r2SCAN meta-GGA run on K3LaSb2O6 (space group P-3m1) finished: density of states effective mass for electrons = 1.6 mₑ, effective density of states in the conduction band at 300 K = 5e+19 per cm³, gap to the next-higher conduction band = 0.93 eV, hole mass = 2.2 mₑ, DOS effective mass m*_DOS (holes) = 2.3 mₑ, NV (300 K) = 8.8e+19 per cm³
r2SCAN meta-GGA run on V₂Pt₉Au (space group P4/mmm) finished: largest local spin moment inside an integration sphere = 1.39 μB
r2SCAN meta-GGA run on Na₂ScBiSe₂S₂ (space group P2/m), +1.5% biaxial (001) strain at constant perpendicular cell length finished: absorption edge at α = 10 μm⁻¹ = 2.635 eV, reflectivity R(λ = 589 nm) = 27.67 %, index of refraction n for 589 nm light = 3.220, 589 nm extinction coefficient = 0.001, index of refraction n for 193 nm light = 0.808, 193 nm extinction coefficient = 1.448
r2SCAN meta-GGA run on Ba₅Ag₄Zn (space group P4/mmm) finished: real part of the dielectric function at 633 nm = 1.5, imaginary part of the dielectric function at 633 nm = 4.9
HSE06 hybrid DFT run on InP₁₋ₓAsₓ (x = 0.756) (space group F4̄3m), random substitutional alloy finished: theoretical SOC-corrected band gap = 0.57 eV, theoretical band gap bowing parameter = 0.08 eV
HSE06+SOC run on Bi₃Mg₂Sb₃O₁₄ (space group R3̄m), electron carriers finished: peak thermoelectric power factor per relaxation time at 300 K for a thermopower magnitude of 100 μV/K or more = 3.7 ×10¹⁰ W/(m K² s)
r2SCAN meta-GGA run on CrNi₈Ir₂ (space group C2/m) finished: Cr-projected spin moment magnitude from a calculation with spin-orbit coupling = 2.66 μB, Ir-projected spin moment magnitude from a calculation with spin-orbit coupling = 0.43 μB, net spin moment μS from a spin-orbit calculation = 1.62 μB per formula unit
HSE06 hybrid DFT run on TlVCl₂F (space group P4/mmm) finished: theoretical VBM–CBM gap = 2.46 eV
r2SCAN meta-GGA run on YCo₆Zn₆ (space group Immm) finished: mean Bader effective charge QB of Y = 1.70 e, mean Bader effective charge QB of Co = -0.26 e, mean Bader effective charge QB of Zn = -0.02 e
r2SCAN+rVV10 run on Ca₂Ga₂O₂Se₃ (space group P3̄m1) finished: calcium electric field gradient (Vzz) = 1.59 ×10²¹ V/m², asymmetry parameter of the electric field gradient at Ca = 0.00, magnitude of CQ(Ca) = 1.57 MHz, highest Ca NQR frequency = 0.337 MHz, gallium electric field gradient (Vzz) = -11.3 ×10²¹ V/m², asymmetry parameter of the electric field gradient at Ga = 0.00
r2SCAN+U+rVV10 run on Rb₂InTiI₆ (space group P1̄) finished: density of states effective mass for electrons = 4.8 mₑ, effective density of states in the conduction band at 300 K = 2.6e+20 per cm³, energy distance to the next-lowest conduction band with the same spin orientation = 0.12 eV, hole mass = 0.72 mₑ, DOS effective mass m*_DOS (holes) = 1.4 mₑ, NV (300 K) = 4.1e+19 per cm³
r2SCAN meta-GGA run on CsAsF6 (space group R-3) finished: STH binding energy = 1.56 eV, energy of the self-trapped hole level above the valence band maximum = 3.91 eV